tetragonal CaMg6MnO8 (space group P4/mmm) by r2SCAN+U -> Mn quadrupolar coupling magnitude 13.4 MHz, highest ν_NQR(Mn) 4.02 MHz